DFT results

| compound | symmetry | system | method | remark | result | experiment |
|---|---|---|---|---|---|---|
| Y6PdAl2 | P42/mnm | - | r2SCAN | - | unscreened plasma energy of free electrons 1.94 eV; lowest plasmon 12.25 eV; plasmonic quality −ε1/ε2 at 633 nm 0.22; sunlight absorbed by an opaque piece 42 %; daylight through a 10 nm film 31 %; width of hyperbolic range 0.00 eV | - |
| cubic MgTaCo2 | Fm-3m, #225 | - | r2SCAN | - | magnetic moment 0.00 μB per atom | - |
| monoclinic Co2As2O7 | Cm, #8 | - | r²SCAN+U | - | mean spins with what they induce (Co) 3 μB | - |
| orthorhombic SrAg2GeS4 | I222, #23 | conduction-band electrons | r²SCAN + spin-orbit coupling | The undoped crystal's own electrons and holes change the coefficient by 10 μV/K or more up to 10¹⁸ per cm³ at 900 K, and the second set's often at heavier doping and lower temperature too. Those values hang on the gap, and on giving electrons and holes the same relaxation time. r2SCAN usually makes a gap too narrow. HSE06 gives these bands a gap of 1.41 eV | highest power factor over relaxation time (with a coefficient of at least 100 microvolt per K, 300 K) 2.4 ×10¹⁰ W/(m K² s); highest power factor over relaxation time (with a coefficient of at least 100 microvolt per K, 600 K) 12 ×10¹⁰ W/(m K² s); highest power factor over relaxation time (with a coefficient of at least 100 microvolt per K, 900 K) 28 ×10¹⁰ W/(m K² s) | - |
| Sc3O | P6322 | - | PBEsol | - | lowest optical phonon at the zone centre (negative if imaginary) 149.1 cm⁻¹; resistivity from phonons at 300 K (in the basal plane) 162.7 μΩ cm; resistivity from phonons at 300 K (along c) 41.57 μΩ cm; electron-phonon coupling constant λ 0.527; electrons' mean free path at 300 K 1.672 nm | - |
| triclinic Ag10Ge4O13 | P-1, #2 | - | r2SCAN | - | energy above hull 22 meV/atom; cohesive energy 3.88 eV/atom; density 6.75 g/cm³ | - |
| Ti0.625Hf0.375O2 | Pbca, #61 | disordered solid solution | HSE06 | - | calculated band gap 4.21 eV | - |
| Sr3P6O6N8 | P-3 | - | r2SCAN | - | vibrational free energy (50 K) 99 meV/atom; vibrational free energy (100 K) 98 meV/atom; vibrational free energy (200 K) 91 meV/atom; vibrational free energy (298 K) 78 meV/atom; vibrational free energy (600 K) 8 meV/atom; vibrational free energy (1000 K) -134 meV/atom | - |
| rock-salt TiN | Fm-3m | - | r2SCAN | - | density 5.42 g/cm³; energy above competing phases -66 meV/atom; cohesive energy 6.67 eV/atom; states at Fermi level 0.41 per eV per atom | density = 5.43 g/cm³ (theoretical (fully dense) value), cohesive energy = 6.63 eV per atom (cubic, atomization energy from thermochemical data at 298 K) |
| cubic ScF3 | - | point defect Cu_{i} | r²SCAN with HSE06 band edges | - | unpaired electrons (charge +2) 1; unpaired electrons (charge +1) 0.00; unpaired electrons (charge -1) 0.00 | - |
| CaPO3F·2H2O | P-1 | - | GW (G0W0@r²SCAN) | - | calculated least direct gap 9.14 eV; quasiparticle weight at valence top 0.82; quasiparticle weight at conduction bottom 0.88 | - |
| CsRbSiSeS2 | C2/m | - | r²SCAN+rVV10 | - | electron effective mass 1.20 electron masses | - |
| monoclinic LiSrBO3 | P21/c, #14 | - | PBE0 | - | calculated least direct gap 7.17 eV | - |
| monoclinic HgCd2Se3 | Cc, #9 | T = 300 K | r²SCAN+rVV10 | - | lattice thermal conductivity (a) 0.73 W/(m K); lattice thermal conductivity (b) 0.65 W/(m K); lattice thermal conductivity (c) 0.74 W/(m K) | - |
| orthorhombic LiY4AgO8 | Cmmm, #65 | - | r²SCAN shifted to the HSE06 gap | - | refractive index at long wavelengths 2.09; electronic permittivity 4.38; refractive index at 589 nm 2.17; birefringence at long wavelengths 0.268; birefringence at 589 nm 0.331; Abbe number 18 | - |
| Zr2Nb | - | (100)-oriented film, around 8 angstroms thick, outermost niobium swapped out for tantalum | HSE06 | - | calculated band gap 0.00 eV | - |
| Heusler Mn2VGa | Fm-3m | - | BEEF-vdW, with its ensemble's spread | - | formation energy -0.22 eV per atom | - |
| C14 Laves phase ScTc2 | - | - | r2SCAN | - | formation energy -0.33 eV per atom | - |
| orthorhombic SiTe | Cmc21, #36 | - | HSE06+D3 | - | magnetic moment 0.00 μB per atom | - |
| tetragonal Nb2MoAu | P4/mmm, #123 | - | r2SCAN | metallic, and in good metals electrons carry most of the heat | bulk over shear modulus 3.65; longitudinal sound speed 4.90 km/s; transverse sound speed 2.19 km/s; mean sound speed 2.48 km/s; Debye temperature 285 K; minimum lattice thermal conductivity 0.77 W/(m K) | - |
| La2Rh4Sn3Ge | P-4m2 | - | r2SCAN | - | field gradient Vzz (La) 3.27 ×10²¹ V/m²; field gradient's asymmetry (La) 0.33; quadrupole coupling size (La) 16.3 MHz; highest NQR line (La) 3.46 MHz; field gradient Vzz (Ge) -5.97 ×10²¹ V/m²; field gradient's asymmetry (Ge) 0.00 | - |
| rhombohedral KNaSr2Cl6 | R3, #146 | - | PET-OMAD-S (machine-learned potential) | - | shear modulus (Hill average) 7.26 GPa; Young's modulus (Hill average) 19.59 GPa; elastic constant C11 32.67 GPa; elastic constant C12 19.05 GPa; elastic constant C13 17.25 GPa; elastic constant C33 24.29 GPa | - |
| cubic Be4B6O12Se | I-43m, #217 | - | r2SCAN | - | gap slope with pressure 55.1 meV/GPa; calculated gap slope with log volume -11.3 eV; calculated least direct gap slope with log volume -11.3 eV; hydrostatic bulk modulus 204 GPa | - |
| orthorhombic NiCu5Al2 | Pbam, #55 | - | r2SCAN | - | formation energy -0.23 eV per atom | - |
| tetragonal LaPdGaGe2 | I-4m2, #119 | - | r2SCAN | - | plasma frequency 3.12 eV; rms Fermi velocity 5.63 ×10⁵ m/s; resistivity times mean free path 30.1 ×10⁻¹⁶ Ω m²; lowest plasma frequency 3.01 eV; highest plasma frequency 3.17 eV; resistivity times mean free path along best axis 29.2 ×10⁻¹⁶ Ω m² | - |
| Ca3NpPu2N6 | C2/m | - | r2SCAN | - | magnetisation 0.71 T; spin polarisation at Fermi level 100 % | - |
| CaSnVF6 | P-31c | - | r²SCAN+U | - | site moments (V) 2.28 μB | - |
| antiperovskite Nd3PbN | Pm-3m, #221 | - | r²SCAN+rVV10 | - | states at the Fermi level 0.58 per eV per atom | - |
| Ga2AlAsP2 | C2221 | - | PBEsol | - | static dielectric constant 12.6 | - |
| orthorhombic V4AlMo3 | Fmmm, #69 | - | SevenNet-0 (machine-learned potential) | - | shear modulus (Hill average) 24.35 GPa; Young's modulus (Hill average) 70.11 GPa; Poisson's ratio (Hill average) 0.440; longitudinal speed of sound in a polycrystal 5.574 km/s; transverse speed of sound in a polycrystal 1.826 km/s; elastic Debye temperature 252.3 K | - |
| Hf2Nb3C2N3 | C2/m | (100) surface, 13.8 Å film | r2SCAN | - | mean distance to the nearest neighbour 2.122 Å; distance between the film's outermost nuclei 12.58 Å; shortest distance between two atoms 1.958 Å | - |
| monoclinic Sr2Mg(BO3)2 | C2/m, #12 | - | r²SCAN+U, scaled to measurement | - | energy of Mn²⁺'s emission from r2SCAN+U 1.82 eV | - |